Calculated properties

r²SCAN+rVV10 gives IrSbP (space group P2_1) a unit cell volume (Z = 4) of 221.8 Å³ and a volume per atom of 18.48 Å³.
GGA-PBE predicts that cubic GeTe (space group Fm-3m) has a unit cell volume (8 atoms) of 217.9 Å³.
rev-vdW-DF2 gives PbBiO2F (space group P3m1) a unit cell volume of 85.70 Å³ and a number of formula units Z of 1.
PET-OMAD-S (machine-learned potential) predicts that Mg2Cd3S4Se (space group R3m) has a unit cell volume (hexagonal axes, 30 atoms) of 735.5 Å³.
LDA gives RhAsTe (space group Pmn21) a unit cell volume of 119.7 Å³, a number of formula units Z of 2 and a volume per atom of 19.94 Å³.
r²SCAN gives Sc2RhIr11Sn2B2 (space group P4/mmm) a unit cell volume (Z = 2) of 519.1 Å³.
r²SCAN predicts that Sc3BN (space group Imm2) has a unit cell volume of 158.0 Å³, a number of formula units Z of 2 and a volume per atom of 15.80 Å³.
MACE-MPA-0 (machine-learned potential) predicts that CuSc3N2S2 (space group P-4m2) has a unit cell volume (Z = 1) of 135.3 Å³.
GGA-PBEsol predicts that Sc4CuAuAg6 (space group I4mm) has a unit cell volume of 422.2 Å³, a number of atoms in the cell of 24 and a volume per atom of 17.59 Å³.
GGA-PBEsol gives BaSrPb2O6 (space group Fm-3m) a unit cell volume (40 atoms) of 620.1 Å³ and a volume per atom of 15.50 Å³.
GGA-PBE gives Mg2CdZnO4 (space group Pm) a unit cell volume (8 atoms) of 106.9 Å³.
GGA-PBEsol predicts that CdInGaSe4 (space group P222) has a unit cell volume (7 atoms) of 188.0 Å³.